Simulation summary

| Compound | Space group | Method | Remark | M_tot [μB per formula unit] |
|---|---|---|---|---|
| orthorhombic Fe₄Hf₃Ge₂Si₂ | Immm | r²SCAN | - | 0.00 |
| hexagonal Cr₂As | P-62m | r²SCAN | - | 0.8 |
| orthorhombic TaZrCrC₃ | Imm2 | r²SCAN | another spin order may be lower | 2.54 |
| triclinic Ti₂P₄TeSe₁₁ | P1 | r2SCANh | - | 0.00 |
| monoclinic MnNi₃La₈O₁₇ | C2 | r²SCAN | another spin order may be lower | 9.0 |
| tetragonal NiPbNa₂O₄ | P4₁22 | r2SCAN+U | - | 0.00 |
| Cu3Mn2VO6 | Cm | PBE+U | - | 0.00 |
| hexagonal MnB₂ | P6/mmm | SCAN | not the ground state | 2.12 |
| Lu2HfTi3Ga3N3 | Cm | r²SCAN | - | 0.00 |
| Ba3Cu2Sn2Se8 | I-42d | HSE06 | - | 0.00 |
| rhombohedral CrInTe₃ | R3c | r2SCAN+rVV10 | - | 3.0 |
| trigonal CrLiRb₂Cl₆ | P-3m1 | r2SCAN+U+rVV10 | - | 0.00 |
| monoclinic Au₅Mn | C2/m | r²SCAN | another spin order may be lower | 4.55 |
| cubic In₂Pu | Fd-3m | r²SCAN | another spin order may be lower | 5.98 |
| tetragonal GaCo₂Mo | I4/mmm | PBEsol | - | 0.42 |
| triclinic Ti₃Fe₃Li₄Sb₂O₁₆ | P1 | r2SCAN+U | - | 0.00 |